- AuCu₄Sn (F4̄3m), Si_Sn center, 1 in 4: PBEsol substitution energy E_sub 0.58 eV
- MnPdNi (C2/m), at 5 GPa: PBEsol+DMFT computed band gap 0.00 eV
- Rb2SBr4 (I4/mmm): r²SCAN E_f -1.23 eV atom⁻¹
- CsAcSeTe (R3m): PET-OMat-S (machine-learned potential) min. optical phonon freq. at Γ (imag. as negative) 44.19 cm⁻¹